AsSe5F (space group P1) was studied in r2SCAN+D3(BJ), where its cell volume V equals 182.3 Å³ and its number of atoms in the cell equals 7.
TiGe3O8 (space group C2/m) was studied in rigid-ion Morse (force field), where its volume of the unit cell (24 atoms) equals 231.8 Å³ and its volume per atom equals 9.660 Å³.
Within r2SCAN+rVV10, ZrPtGe₂Si₂ (space group C2) is found to have a volume of the conventional unit cell of 196.5 Å³ and a number of formula units Z of 2.
Ca₂MgAu (space group Cmmm) was studied in DFT (LDA), where its unit cell volume (Z = 2) equals 198.1 Å³ and its volume per atom equals 24.76 Å³.
Within PET-OMat-S+D3(BJ) (machine-learned potential), Cu2InGaO4 (space group Pnnm) is found to have a unit cell volume (16 atoms) of 199.5 Å³ and a volume per atom of 12.47 Å³.
Within PET-OMat-S (machine-learned potential), ZrVCu2Si4 (space group P4mm) is found to have a unit cell volume (8 atoms) of 113.6 Å³.
Sr₂CdH₆ (space group Fm3̄m) was studied in r2SCAN+D3(BJ), where its unit cell volume equals 459.2 Å³ and its number of formula units Z equals 4.
Within PET-OMat-S (machine-learned potential), Ca₃GeAs (space group Pm3̄m) is found to have a cell volume (Z = 1) of 167.0 Å³.
Pb3ZrTi2O9 (space group Pm) was studied in SevenNet-l3i5 (machine-learned potential), where its unit-cell volume (Z = 1) equals 217.9 Å³.
Ti₂CoAl₃ (space group Pmm2) was studied in MACE-MPA-0 (machine-learned potential), where its volume of the conventional unit cell equals 178.1 Å³ and its number of atoms in the cell equals 12.
Within r2SCAN+U, ilmenite-type CuVO₃ (space group R3̄) is found to have a unit cell volume (hexagonal axes, 30 atoms) of 296.1 Å³.
Ge₂SbGaTe₅ (space group P3m1) was studied in r2SCAN+rVV10, where its unit cell volume (9 atoms) equals 254.0 Å³.
YFe₃Si₂ (space group P6/mmm) was studied in DFT-r2SCAN, where its unit cell volume equals 86.10 Å³ and its number of atoms in the cell equals 6.
Within DFT-r2SCAN, body-centered cubic W is found to have a unit-cell volume of 31.95 Å³, a number of atoms in the cell of 2 and a volume per atom of 15.98 Å³.
thortveitite-type In₂Si₂O₇ was studied in SevenNet-l3i5+D3(BJ) (machine-learned potential), where its unit cell volume equals 268.6 Å³ and its number of atoms in the cell equals 22.
Within DFT-r2SCAN, RhCdSn (space group Amm2) is found to have a unit cell volume (12 atoms) of 250.7 Å³.